With r2SCAN meta-GGA, we obtain for Ca8IrPd2 (space group #12) an energy above the convex hull of 76 meV per atom, a cohesive energy (E_coh) of 3.26 eV per atom, a total DOS at the Fermi energy of 0.55 per eV per atom, a Sommerfeld parameter γ from the bare DOS at E_F of 14.2 mJ/(mol K²), a mass density of 3.86 g/cm³ and a spin-orbit-corrected formation energy per atom of -0.342 eV per atom.